Computed values

With r2SCAN+U, we obtain for Ac₂FeRhO₆ [P2₁/c] a net magnetic moment of 0.00 μB per atom.
With DFT (PBEsol), we obtain for SmCuO2 [R-3m] a net magnetic moment of 1.25 μB per atom.